DFT results

We ran HSE06 on tetragonal Rb$_{2}$KScF$_{6}$ (I4/m) and found that its calculated VBM–CBM gap is 8.83 eV.